crystal & symmetry & theory & bulk modulus [GPa] \\
\hline
Ta6AlSi & Pm-3 & MACE-MPA-0 (machine-learned potential) & 206 \\